Computed values

r²SCAN gives Ca2Ir5Si4 [Fmmm] an elastic constant C44 of 70.9 GPa and an elastic constant C55 of 95.6 GPa.